Calculated properties

Ti2NiRu in P4/mmm by r²SCAN -> energy of formation -0.57 eV per atom